Computed values

NpTe (space group Fm-3m) | PBEsol | unit cell volume: 227.3 Å³ | number of atoms in the cell: 8 | volume per atom: 28.41 Å³
GaPd2SrSi (space group P4/nmm) | PBEsol | unit cell volume (10 atoms): 187.1 Å³
PbFCl-type BaFBr | PBEsol | unit cell volume (6 atoms): 146.5 Å³
CdSbAs (space group I212121) | r2SCAN+rVV10 | unit cell volume (12 atoms): 331.7 Å³ | volume per atom: 27.64 Å³
MgTiCuIn (space group P4mm) | AM05 | unit cell volume (4 atoms): 69.05 Å³ | volume per atom: 17.26 Å³
hcp Y | PBEsol | unit cell volume: 62.53 Å³ | number of atoms in the cell: 2 | volume per atom: 31.26 Å³
Pt2ZrNbS8 (space group C2/m) | rVV10 | unit cell volume: 490.8 Å³ | number of atoms in the cell: 24
post-perovskite PtCaO3 | PBE0 | unit cell volume: 226.8 Å³ | number of atoms in the cell: 20 | volume per atom: 11.34 Å³